Calculated properties

- ordered Ba1.5Sr0.5Sn (No. 72): r2SCAN+SOC spin-orbit-induced spin splitting in the valence band 0.00 meV, spin-splitting parameter α of the valence band 0.00 eV Å, conduction-electron spin splitting 0.00 meV, linear spin-splitting coefficient of the conduction band 0.00 eV Å
- Na2ZrPoO6 (No. 148): r2SCAN+SOC spin-orbit-induced spin splitting in the valence band 0.00 meV, spin-splitting parameter α of the valence band 0.00 eV Å, conduction-electron spin splitting 0.00 meV, linear spin-splitting coefficient of the conduction band 0.00 eV Å
- Sc4Zr3O12 (P-1): r2SCAN+SOC spin-orbit-induced spin splitting in the valence band 0.00 meV, spin-splitting parameter α of the valence band 0.00 eV Å, conduction-electron spin splitting 0.00 meV, linear spin-splitting coefficient of the conduction band 0.00 eV Å
- ZnSb2O6 (P42/mnm): r2SCAN+SOC spin-orbit-induced spin splitting in the valence band 0.00 meV, spin-splitting parameter α of the valence band 0.00 eV Å, conduction-electron spin splitting 0.00 meV, linear spin-splitting coefficient of the conduction band 0.00 eV Å
- (NH4)2MoS4 (No. 62): r2SCAN+SOC spin-orbit-induced spin splitting in the valence band 0.00 meV, spin-splitting parameter α of the valence band 0.00 eV Å, conduction-electron spin splitting 0.00 meV, linear spin-splitting coefficient of the conduction band 0.00 eV Å
- NaGe2O2(AsO4) (No. 15): r2SCAN+SOC spin-orbit-induced spin splitting in the valence band 0.00 meV, spin-splitting parameter α of the valence band 0.00 eV Å, conduction-electron spin splitting 0.00 meV, linear spin-splitting coefficient of the conduction band 0.00 eV Å
- MoO3 (No. 63): r2SCAN+SOC spin-orbit-induced spin splitting in the valence band 0.00 meV, spin-splitting parameter α of the valence band 0.00 eV Å, conduction-electron spin splitting 0.00 meV, linear spin-splitting coefficient of the conduction band 0.00 eV Å
- Ba2Zn2As3 (No. 12): r2SCAN+SOC spin-orbit-induced spin splitting in the valence band 0.00 meV, spin-splitting parameter α of the valence band 0.00 eV Å, conduction-electron spin splitting 0.00 meV, linear spin-splitting coefficient of the conduction band 0.00 eV Å
- C4H8Br4STe (No. 2): r2SCAN+SOC spin-orbit-induced spin splitting in the valence band 0.00 meV, spin-splitting parameter α of the valence band 0.00 eV Å, conduction-electron spin splitting 0.00 meV, linear spin-splitting coefficient of the conduction band 0.00 eV Å
- AgBi2Se3Cl (No. 11): r2SCAN+SOC spin-orbit-induced spin splitting in the valence band 0.00 meV, spin-splitting parameter α of the valence band 0.00 eV Å, conduction-electron spin splitting 0.00 meV, linear spin-splitting coefficient of the conduction band 0.00 eV Å
- C11H10N2O2S2 (No. 2): r2SCAN+SOC spin-orbit-induced spin splitting in the valence band 0.00 meV, spin-splitting parameter α of the valence band 0.00 eV Å, conduction-electron spin splitting 0.00 meV, linear spin-splitting coefficient of the conduction band 0.00 eV Å
- Fr2TlF5 (No. 123): r2SCAN+SOC spin-orbit-induced spin splitting in the valence band 0.00 meV, spin-splitting parameter α of the valence band 0.00 eV Å, conduction-electron spin splitting 0.00 meV, linear spin-splitting coefficient of the conduction band 0.00 eV Å